Within SevenNet-0 (machine-learned potential), Nb2Mo2V3CrC4 (space group I4mm) is found to have a unit cell volume of 278.6 Å³ and a number of formula units Z of 2. Within DFT (r2SCAN), tetragonal Ti2V10W3Ag5 (space group P4/nmm, No. 129) is found to have a unit cell volume (40 atoms) of 604.0 Å³. monoclinic NaMg2GaTe4 (space group C2/m, No. 12) was studied in r²SCAN+rVV10, where its cell volume equals 1069 Å³, its number of atoms in the cell equals 32 and its volume per atom equals 33.41 Å³. La2Si3O9 (space group P63/m) was studied in DFT (r2SCAN), where its cell volume V equals 405.2 Å³ and its number of atoms in the cell equals 28. tetragonal In2NAs (space group P-4m2, No. 115) was studied in PET-MAD-S 1.6 (machine-learned potential), where its cell volume equals 169.3 Å³ and its number of formula units Z equals 2. Within MACE-MPA-0 (machine-learned potential), rhombohedral Sc2O3 (space group R-3c, No. 167) is found to have a cell volume V (hexagonal axes) of 358.6 Å³, a number of atoms in the cell of 30 and a volume per atom of 11.95 Å³. Within SevenNet-0 (machine-learned potential), D019 Fe3Ge is found to have a conventional cell volume of 96.17 Å³ and a number of formula units Z of 2. trigonal Sc6In2O (space group P-3m1, No. 164) was studied in r²SCAN+rVV10, where its cell volume V (Z = 1) equals 179.5 Å³.